Simulation summary

At the r2SCAN+U level, MgV<sub>3</sub>O<sub>7</sub> [Pnma] shows an incompressibility of 80 GPa.
According to DFT-r2SCAN, SrZn<sub>5</sub> [Pnma] has an incompressibility of 63 GPa.
At the r2SCAN+rVV10 level, Ba<sub>2</sub>SmInTe<sub>5</sub> [Cmc2<sub>1</sub>] shows an incompressibility of 33 GPa.
According to r2SCAN+rVV10, Mg2InSbN4 [Pmn21] has an incompressibility of 134 GPa.
At the DFT-PBEsol level, MoRuSi [I4mm] shows an incompressibility of 277 GPa.
At the DFT-r2SCAN level, TiGeSb [P4/nmm] shows an incompressibility of 107 GPa.
At the PET-OMat-S (machine-learned potential) level, In2Sc2AlN5 [R3m] shows an incompressibility of 187 GPa.
At the DFT-PBEsol level, CaLa2Li3 [P4/mmm] shows an incompressibility of 21 GPa.
According to r2SCAN+rVV10, Pt3CrTe8 [C2/m] has an incompressibility of 47 GPa.
At the DFT-r2SCAN level, Y4CuAl12 [Im-3m] shows an incompressibility of 83 GPa.
At the DFT-r2SCAN level, La<sub>10</sub>MgTi<sub>7</sub>O<sub>30</sub> [P3] shows an incompressibility of 157 GPa.
At the DFT-r2SCAN level, CaPd2Ga2 [Fddd] shows an incompressibility of 78 GPa.